DFT results

Calculations on H6 Mg1 V2 (I4/mmm) with r²SCAN yield an enthalpy of formation of -0.26 eV per atom.
With r²SCAN+rVV10, we obtain for Ca2 I1 Ir1 (R-3m) an enthalpy of formation of -0.74 eV per atom.
With r²SCAN, we obtain for Nd3Te4 (I4/mmm) an enthalpy of formation of -1.70 eV per atom.
With r²SCAN, we obtain for CdVBr4 (P2/m) an enthalpy of formation of -1.18 eV per atom.